Calculated properties

Zn$_2$GaAl$_3$O$_8$ (R$\bar{3}$m) by PBEsol -> unit-cell volume (hexagonal axes) 407.5 Å³, number of atoms in the cell 42, volume per atom 9.704 Å³
Ba(OCN)I (Pnma) by r²SCAN -> unit-cell volume (20 atoms) 477.0 Å³, volume per atom 23.85 Å³
MoCoCu$_2$ (P4mm) by PBEsol -> unit-cell volume (4 atoms) 48.15 Å³, volume per atom 12.04 Å³
Ga3B2As5 (Imm2) by PET-OMat-S+D3(BJ) (machine-learned potential) -> unit-cell volume (Z = 2) 375.3 Å³
YCd$_2$PO$_6$ (R$\bar{3}$) by LDA -> unit-cell volume (hexagonal axes) 325.6 Å³, number of atoms in the cell 30, volume per atom 10.85 Å³
AlInO$_3$ (R3c) by LDA -> unit-cell volume (hexagonal axes, Z = 6) 298.7 Å³
chromium heminitride (P$\bar{3}$1m) by r2SCAN-L -> unit-cell volume 90.81 Å³, number of formula units Z 3, volume per atom 10.09 Å³
Ca$_2$AuO$_2$Br (R$\bar{3}$m) by BLYP -> unit-cell volume (hexagonal axes) 381.3 Å³, number of atoms in the cell 18, volume per atom 21.18 Å³
KPbBi (Imm2) by r2SCAN+rVV10 -> unit-cell volume (Z = 4) 427.1 Å³
Sc$_2$GeTe (R$\bar{3}$m) by SCAN -> unit-cell volume (hexagonal axes, 12 atoms) 279.3 Å³
rock-salt hafnium mononitride by PBEsol -> unit-cell volume (8 atoms) 91.20 Å³, volume per atom 11.40 Å³
AlB (R$\bar{3}$m) by r²SCAN -> unit-cell volume (hexagonal axes) 630.6 Å³, number of formula units Z 30
Zr$_2$P$_3$S (P4mm) by r²SCAN -> unit-cell volume (Z = 1) 101.9 Å³, volume per atom 16.99 Å³
Cs$_3$Mn$_2$O$_6$ (R3m) by r2SCAN+U -> unit-cell volume (hexagonal axes) 662.6 Å³, number of atoms in the cell 33, volume per atom 20.08 Å³
Sr$_2$Ca$_6$Ir (Fm$\bar{3}$m) by PET-MAD-S 1.6 (machine-learned potential) -> unit-cell volume 1497 Å³, number of atoms in the cell 36
lithium hydride (P6$_3$/mmc) by r²SCAN -> unit-cell volume (Z = 2) 37.32 Å³